First-principles data

formula & symmetry & measured & theory & result \\
\hline
Co & Fm-3m & - & GGA-PBEsol & majority-spin plasma energy 5.4 eV; N(EF) for majority spin 0.15 per eV per atom; majority-spin electron–phonon coupling constant λ 0.067; electron–phonon transport coupling constant λtr for majority-spin carriers 0.063; minority-spin plasma energy 5.3 eV; Fermi-level DOS of minority-spin electrons 1.01 per eV per atom \\
ScTe2 & Immm & - & PBEsol with spin–orbit coupling & ħω_p,a 2.5 eV; Drude plasma frequency along b 5.7 eV; plasma frequency ωp along c 1.4 eV \\
tetragonal Ir1 La1 P1 & I41md & electron–phonon coupling constant 0.67 & PBEsol with spin–orbit coupling & free-carrier plasma frequency 2.9 eV; r.m.s. band velocity at the Fermi level 0.32 ×10⁶ m/s; Fermi-level density of states g(EF) summed over spin 0.62 per eV per atom; Eliashberg coupling constant λ 0.90; λtr 0.98; median phonon energy weighted by α_tr²F(ω)/ω 12 meV \\
NaBa2O & Cmme & - & r²SCAN & ħω_p,a 2.4 eV; Drude plasma frequency along b 2.7 eV; plasma frequency ωp along c 2.1 eV \\
rhombohedral C5 N3 Zr8 & R-3m & - & r²SCAN & free-carrier plasma frequency 5.7 eV; r.m.s. band velocity at the Fermi level 0.86 ×10⁶ m/s; Fermi-level density of states g(EF) summed over spin 0.21 per eV per atom; Eliashberg coupling constant λ 0.42; λtr 0.50; median phonon energy weighted by α_tr²F(ω)/ω 36 meV \\
Mg2Pd & Fd-3m & - & r²SCAN & free-carrier plasma frequency 4.4 eV; r.m.s. band velocity at the Fermi level 0.60 ×10⁶ m/s; ω_log 15 meV; α²F(ω)/ω-weighted RMS phonon energy 20 meV; λ⟨ω²⟩ 110 meV²; energy below which phonons contribute 50% of the EPC constant λ 14 meV \\
DyCd2 & P6/mmm & - & r²SCAN & free-carrier plasma frequency 5.4 eV; r.m.s. band velocity at the Fermi level 0.64 ×10⁶ m/s; ω_log 7.0 meV; α²F(ω)/ω-weighted RMS phonon energy 8.5 meV; λ⟨ω²⟩ 48 meV²; energy below which phonons contribute 50% of the EPC constant λ 6.3 meV \\
orthorhombic Hf1 N1 Zr2 & Cmc21 & - & PBEsol with spin–orbit coupling & free-carrier plasma frequency 2.6 eV; r.m.s. band velocity at the Fermi level 0.25 ×10⁶ m/s; Fermi-level density of states g(EF) summed over spin 0.74 per eV per atom; Eliashberg coupling constant λ 0.37; λtr 0.39; median phonon energy weighted by α_tr²F(ω)/ω 20 meV \\
Ti3AlC2 MAX phase & - & - & r²SCAN & ħω_p,a 3.9 eV; plasma frequency ωp along c 1.6 eV \\
hexagonal Cu1 Nd1 Si1 & P63/mmc & - & r²SCAN & free-carrier plasma frequency 2.9 eV; r.m.s. band velocity at the Fermi level 0.39 ×10⁶ m/s; Fermi-level density of states g(EF) summed over spin 0.44 per eV per atom; Eliashberg coupling constant λ 0.31; λtr 0.35; median phonon energy weighted by α_tr²F(ω)/ω 16 meV \\
hexagonal Tc2 Zr1 & P63/mmc & - & r²SCAN & free-carrier plasma frequency 4.0 eV; r.m.s. band velocity at the Fermi level 0.34 ×10⁶ m/s; ω_log 14 meV; α²F(ω)/ω-weighted RMS phonon energy 16 meV; λ⟨ω²⟩ 320 meV²; energy below which phonons contribute 50% of the EPC constant λ 15 meV \\
hexagonal Co1 Mo1 P2 & P63/mmc & - & r²SCAN & free-carrier plasma frequency 4.4 eV; r.m.s. band velocity at the Fermi level 0.47 ×10⁶ m/s; Fermi-level density of states g(EF) summed over spin 0.45 per eV per atom; Eliashberg coupling constant λ 0.48; λtr 0.52; median phonon energy weighted by α_tr²F(ω)/ω 18 meV \\
hexagonal Ba1 Cu2 Pt3 & P6/mmm & - & r²SCAN & free-carrier plasma frequency 3.6 eV; r.m.s. band velocity at the Fermi level 0.54 ×10⁶ m/s; Fermi-level density of states g(EF) summed over spin 0.31 per eV per atom; Eliashberg coupling constant λ 0.21; λtr 0.21; median phonon energy weighted by α_tr²F(ω)/ω 11 meV \\
orthorhombic Cu1 Ni2 Ti1 & Pmmn & - & r²SCAN & ħω_p,a 4.9 eV; Drude plasma frequency along b 4.5 eV; plasma frequency ωp along c 3.1 eV \\
LaPdAu4 & P-6m2 & - & r²SCAN & free-carrier plasma frequency 4.7 eV; r.m.s. band velocity at the Fermi level 0.62 ×10⁶ m/s; ω_log 4.6 meV; α²F(ω)/ω-weighted RMS phonon energy 7.1 meV; λ⟨ω²⟩ 32 meV²; energy below which phonons contribute 50% of the EPC constant λ 4.5 meV \\
D03 Ta3W & Fm-3m & - & PBEsol with spin–orbit coupling & free-carrier plasma frequency 8.3 eV; r.m.s. band velocity at the Fermi level 0.66 ×10⁶ m/s; ω_log 14 meV; α²F(ω)/ω-weighted RMS phonon energy 16 meV; λ⟨ω²⟩ 150 meV²; energy below which phonons contribute 50% of the EPC constant λ 16 meV \\